TlCl in Pm-3m by r2SCAN+rVV10 => hydrostatic pressure coefficient of the energy gap -81.6 meV/GPa, theoretical change in band gap per unit volumetric strain 2.60 eV, theoretical change in the smallest direct energy gap per unit volumetric strain 2.60 eV, modulus of hydrostatic compression 31.9 GPa [experiment: bulk modulus 23.56 GPa (cubic)]
C₁₆H₁₂N₂O₈ in P1̄, H monovacancy, site 2i at 0.24 0.62 0.99, in equilibrium with the phases into which the crystal would decompose by r2SCAN+rVV10 with HSE06 band edges => formation energy (charge +1, Fermi level at VBM) -0.64 eV, formation energy (charge 0, Fermi level at VBM) 1.46 eV
tungsten iridium boride (WIrB₄) in P6̄m2 by r2SCAN meta-GGA => TDDFT absorption depth at 30.4 nm 22.9 nm, TDDFT absorption depth at 58.4 nm 5.7 nm, TDDFT reflectance at 30.4 nm 0.98 %, TDDFT reflectance at 58.4 nm 45.9 %
calcium magnesium germanide (CaMgGe) in P4/nmm by HSE06 hybrid DFT => maximum zone-centre vibrational frequency of the computational cell 306.4 1/cm
Ca-La-Ru compound CaLa₃Ru in Pm3̄m by r2SCAN meta-GGA => N(EF) 0.80 per eV per atom
La2Zn5Sn3 in P-4m2 by HSE06 hybrid DFT => heat of formation -0.34 eV per atom
Sc-Ta-Fe compound Sc₃TaFe₈ in R3m by r2SCAN meta-GGA => Vzz(Ta) -1.45 ×10²¹ V/m², asymmetry parameter η of the Ta EFG tensor 0.00, magnitude of CQ(Ta) 111 MHz, highest zero-field quadrupole resonance frequency of the Ta nuclei 23.7 MHz
gallium selenide (Ga₇Se₁₀) in R32, holes by HSE06 hybrid DFT (remark: The holes are so heavy that they may hop rather than move in bands, which the calculation assumes) => Seebeck coefficient S at T = 300 K and doping concentration 1e+18 cm⁻³ 676 uV/K, Seebeck coefficient S at T = 300 K and doping concentration 1e+19 cm⁻³ 477 uV/K, Seebeck coefficient S at T = 300 K and doping concentration 1e+20 cm⁻³ 277 uV/K, Seebeck coefficient S at T = 300 K and doping concentration 1e+21 cm⁻³ 54 uV/K
Ca5Ag3 in P63/mcm by r2SCAN meta-GGA => Ca–Ag nearest-neighbor distance 3.13 Å
BaFe(AsO₄)₂ in C2/m by r2SCAN+U => energy gain ΔE of the lowest spin order identified, collinear or noncollinear, vs. the candidate's own order 0.0 meV per magnetic atom, energy lowering due to spin noncollinearity with the structure frozen 0.0 meV per magnetic atom, energy lowering from the most stable collinear to a non-collinear spin structure 0.0 meV per magnetic atom, energy gain of noncoplanar order over the lowest coplanar or collinear state 0.0 meV per magnetic atom, energy of the FM state above the lowest magnetic order (collinear or noncollinear) 11 meV per magnetic atom, μ₀M (noncollinearity allowed) 0.00 T
Ba₄SrTiNb₂O₁₂ in R3̄m by HSE06 hybrid DFT => theoretical energy gap 3.92 eV
barium gallium hydride (Ba₅Ga₆H₂) in P3̄c1 by HSE06 hybrid DFT => theoretical energy gap 0.78 eV
Cu-Au-In compound Cu₆AuIn in P6̄m2 by r2SCAN meta-GGA => theoretical Eg^SOC 0.00 eV
RbAgO(101) on bismuth tantalate (010) by r2SCAN+rVV10 => work of separation per unit area 0.904 J m-2, shortest film–substrate distance 2.13 Å, interface dipole -0.178 eV
chalcopyrite LiAlTe₂ by r2SCAN+rVV10 => conduction-band effective mass 0.40 m₀
hexagonal cobalt(101̄0)/strontium oxide (100) interface by r2SCAN+rVV10 with HSE06 band edges (remark: this method failed a lab check: a barrier's change between two metals on one substrate) => electron injection barrier 2.11 eV, hole injection barrier 2.66 eV